DFT results

Within r2SCAN meta-GGA, Li2N2U (space group P-3m1) is found to have a V/N of 11.7 Å³/atom.
Within HSE06 hybrid DFT, FIRb (space group I4/mmm) is found to have a V/N of 31.3 Å³/atom.
Within r2SCAN+U, CrO3V (space group P1) is found to have a V/N of 9.9 Å³/atom.
Mo2Nb3Ru (space group P-3m1) was studied in r2SCAN meta-GGA, where its V/N equals 16.4 Å³/atom.